DFT results

We ran r2SCAN, harmonic, at constant volume on CsInSi7Te12 (space group P1) and found that its Cv (r2SCAN, harmonic, T = 298 K) is 481 J/(mol K).
We ran r2SCAN, harmonic, at constant volume on In2SbP (space group R3m) and found that its Cv (r2SCAN, harmonic, T = 298 K) is 94.0 J/(mol K).
We ran r2SCAN, harmonic, at constant volume on Ti10Ge3As3 (space group P-62m) and found that its Cv (r2SCAN, harmonic, T = 298 K) is 362 J/(mol K).
When CsTlHg2S4 (space group I222) is calculated with r2SCAN, harmonic, at constant volume, the Cv (r2SCAN, harmonic, T = 298 K) is 188.0 J/(mol K).
When calcium bismuth scandium oxide (Ca2BiScO6) (space group P21/c) is calculated with r2SCAN, harmonic, at constant volume, the Cv (r2SCAN, harmonic, T = 298 K) is 201 J/(mol K).
When barium calcium tungsten oxide (Ba7CaW8O32) (space group I-4) is calculated with r2SCAN, harmonic, at constant volume, the Cv (r2SCAN, harmonic, T = 298 K) is 922 J/(mol K).
We ran r2SCAN+rVV10, harmonic, at constant volume on BaCu2Al3 intermetallic (space group Cmcm) and found that its Cv (r2SCAN, harmonic, T = 298 K) is 137.4 J/(mol K).
We ran r2SCAN+rVV10, harmonic, at constant volume on thallium silver gallium selenide (TlAg2GaSe4) (space group I-4) and found that its Cv (r2SCAN, harmonic, T = 298 K) is 192.0 J/(mol K).
When manganese zinc nitride (Mn2ZnN) (space group Cmcm) is calculated with r2SCAN, harmonic, at constant volume, the Cv (r2SCAN, harmonic, T = 298 K) is 85.2 J/(mol K).
We ran r2SCAN, harmonic, at constant volume on V2BC (space group Cmcm) and found that its Cv (r2SCAN, harmonic, T = 298 K) is 67.6 J/(mol K).
We ran r2SCAN, harmonic, at constant volume on cubic perovskite BaNbO3 and found that its Cv (r2SCAN, harmonic, T = 298 K) is 101.5 J/(mol K).
When RbSc3Hf2N6 (space group P-3m1) (element: Rb) is calculated with r2SCAN, harmonic, at constant volume, the Cv (r2SCAN, harmonic, T = 298 K) is 232 J/(mol K).
We ran r2SCAN, harmonic, at constant volume on ScTi2B2N2 (space group R-3m) and found that its Cv (r2SCAN, harmonic, T = 298 K) is 116.2 J/(mol K).
When Cu3Au-type ScPt3 is calculated with r2SCAN, harmonic, at constant volume, the Cv (r2SCAN, harmonic, T = 298 K) is 95.2 J/(mol K).
When GdGe26Si26Bi (space group R3m) is calculated with r2SCAN, harmonic, at constant volume, the Cv (r2SCAN, harmonic, T = 298 K) is 1166 J/(mol K).
We ran r2SCAN, harmonic, at constant volume on FeCuAl intermetallic (space group P4/nmm) and found that its Cv (r2SCAN, harmonic, T = 298 K) is 67.8 J/(mol K).
When Ca4Te3S (space group P4/mmm) (element: S) is calculated with r2SCAN+rVV10, harmonic, at constant volume, the Cv (r2SCAN, harmonic, T = 298 K) is 191.2 J/(mol K).
When Nb2CuZn2Al intermetallic (space group C2/m) is calculated with r2SCAN, harmonic, at constant volume, the Cv (r2SCAN, harmonic, T = 298 K) is 137.4 J/(mol K).
When niobium iron boride (NbFeB3) (space group Cmcm) is calculated with r2SCAN, harmonic, at constant volume, the Cv (r2SCAN, harmonic, T = 298 K) is 83.5 J/(mol K).
We ran r2SCAN, harmonic, at constant volume on MoTcP2 (space group P-6m2) and found that its Cv (r2SCAN, harmonic, T = 298 K) is 84.4 J/(mol K).
We ran r2SCAN, harmonic, at constant volume on Cs4ZnSnBi2Te2 (space group Pccm) and found that its Cv (r2SCAN, harmonic, T = 298 K) is 246 J/(mol K).
When Y5SbTe4 (space group I4/m) (element: Te) is calculated with r2SCAN+rVV10, harmonic, at constant volume, the Cv (r2SCAN, harmonic, T = 298 K) is 242 J/(mol K).
We ran r2SCAN, harmonic, at constant volume on yttrium niobium oxide (YNb3O6) (space group P-62m) and found that its Cv (r2SCAN, harmonic, T = 298 K) is 184 J/(mol K).
When AcNi2 intermetallic (space group P6/mmm) is calculated with r2SCAN, harmonic, at constant volume, the Cv (r2SCAN, harmonic, T = 298 K) is 72.3 J/(mol K).